Formula; Symmetry; System; Method; Result
MgSnAsP; I212121; hole carriers; r²SCAN + SOC; "maximum S²σ/τ at 300 K 13 ×10¹⁰ W/(m K² s); maximum S²σ/τ at 600 K 40 ×10¹⁰ W/(m K² s); maximum S²σ/τ at 900 K 66 ×10¹⁰ W/(m K² s)"
Sr2Ga7Al; P-4m2; -; DFT-r2SCAN; "main component V_zz of the EFG tensor at Sr 1.96 ×10²¹ V/m²; asymmetry parameter of the electric field gradient at Sr 0.26; absolute value of the nuclear quadrupole coupling constant of strontium 14.4 MHz; frequency of the uppermost Sr NQR line 2.39 MHz; main component V_zz of the EFG tensor at Al -2.05 ×10²¹ V/m²; asymmetry parameter of the electric field gradient at Al 0.00"
Cs2TlIrCl6; Fm-3m; -; r²SCAN+rVV10; "electron DOS mass m_de 4.9 m0; conduction-band effective DOS at 300 K 2.7e+20 cm⁻³; energy offset of the second conduction band from the first 0.00 eV; valence-band hole effective mass 4.5 m0; m_h* (DOS) 15 m0; N_V (300 K) 1.4e+21 cm⁻³"
CaTi2O5; Pmmn; -; DFT-HSE06; "ion-clamped dielectric constant 3.72; optical index n 1.93; optical birefringence 0.059; normal-incidence reflectivity from ε_∞ 0.101; clamped-ion polarisability 11.6 Å³ per formula unit"